When BiHf23O48 (space group Cm) is calculated with r2SCAN, the unit cell volume is 3231 Å³, the number of atoms in the cell is 288 and the volume per atom is 11.22 Å³.

We ran PBEsol on monoclinic Cs₂KAc₃Te₆ (space group C2/m, #12) and found that its unit cell volume (Z = 2) is 1037 Å³.

When monoclinic Rb₂SnPbAsBi (space group Pm, #6) is calculated with r2SCAN, the volume of the unit cell is 460.0 Å³ and the number of formula units Z is 2.

We ran r2SCAN on LiMgH2(BH4) (space group P-42m) and found that its volume of the unit cell (9 atoms) is 84.06 Å³.

We ran HSE06 on hexagonal Zr₂CSb (space group P6₃/mmc, #194) and found that its volume of the conventional unit cell is 142.0 Å³ and its number of formula units Z is 2.

We ran LDA on RuNiGe (space group P63/mmc) and found that its cell volume V is 75.24 Å³, its number of atoms in the cell is 6 and its volume per atom is 12.54 Å³.

When Cu6PtNi (space group P4/mmm) is calculated with PBE+rVV10L, the unit cell volume is 97.32 Å³ and the number of atoms in the cell is 8.

We ran PBE on CuSCN (space group Pbca) and found that its unit-cell volume is 537.3 Å³ and its number of formula units Z is 8.

When tetragonal Mn₄N₃ (space group P4/nmm, #129) is calculated with r2SCAN, the volume of the conventional unit cell (14 atoms) is 142.2 Å³.

When orthorhombic AlVMoO₇ (space group Pnma, #62) is calculated with r2SCAN, the unit cell volume (40 atoms) is 561.2 Å³.

When In2PbBr6 (space group R3) is calculated with r2SCAN, the cell volume V (hexagonal axes, 27 atoms) is 921.0 Å³.

When La4BiTe2S (space group P2/m) is calculated with r2SCAN+rVV10, the unit cell volume (8 atoms) is 258.5 Å³ and the volume per atom is 32.31 Å³.